{"formula": "Zr2ZnCaO6", "sg": "P4/mmm, No. 123", "xc": "MACE-MPA-0 (machine-learned potential)", "unit cell volume [Å³]": 142.6, "number of atoms in the cell": 10}
{"formula": "KLaTi2O6", "sg": "P4/mmm", "xc": "DFT (r2SCAN)", "unit cell volume (Z = 1) [Å³]": 119.2}
{"formula": "TiPtSi", "sg": "P-62m", "xc": "PET-OMat-S (machine-learned potential)", "unit cell volume [Å³]": 135.4, "number of formula units Z": 3}
{"formula": "NbCu2AgSe4", "sg": "P-42m, No. 111", "xc": "r²SCAN+rVV10", "unit cell volume [Å³]": 192.6, "number of atoms in the cell": 8, "volume per atom [Å³]": 24.07}